Simulation summary

crystal; space group; method; remark; result
Pm-3m TiIr3(100) on Fd-3m ZnGa2O4(100); -; r²SCAN+rVV10; -; "shortest nearest-neighbour distance across the interface 1.82 angstrom; interfacial dipole energy -0.108 eV"
cubic Al1 Mg1 Ni1 Pd1; F-43m; r2SCAN; metallic, and in good metals electrons carry most of the heat; "K/μ 2.83; compressional wave velocity 5.52 km/s; sound velocity v_T (shear mode) 2.71 km/s; v_m 3.04 km/s; Debye temperature T_D 378 K; minimum phonon thermal conductivity 1.1 W/(m·K)"
NbVS4; Cmm2; r²SCAN+rVV10; -; "Nb-site V_zz -9.51 ×10²¹ V/m²; asymmetry parameter of the electric field gradient at Nb 0.21; Nb quadrupolar coupling constant C_Q (absolute value) 73.6 MHz; highest-frequency Nb NQR line 12.2 MHz; V-site V_zz -4.85 ×10²¹ V/m²; asymmetry parameter of the electric field gradient at V 0.61"
Sc2GeN; P63/mmc; LDA; -; formation enthalpy -1.59 eV per atom
monoclinic Ag3 Cr3 S8 Ti1; Cm; HSE06; -; computed bandgap 1.54 eV
Cu2AuAsSe4; I-42m; r2SCAN; -; theoretical density 6.56 g cm⁻³
tetragonal La1 Ni1 Sb2; P4/nmm; r²SCAN+rVV10; -; "theoretical density 7.54 g cm⁻³; cohesive energy (E_coh) 4.54 eV per atom; N(E_F) 0.649 per eV per atom"
monoclinic O2 Rb9; P21/m; r²SCAN+rVV10; -; minimum rubidium–oxygen bond distance d_min 2.68 angstrom